Simulation summary

compound, symmetry, functional, result
BaCuN, C2/c, r2SCAN meta-GGA, net magnetization 0.00 μB per atom
Pd₄ZrMg₃, P4/mmm, r2SCAN meta-GGA, ρλ along the worst axis 16.3 ×10⁻¹⁶ Ω m²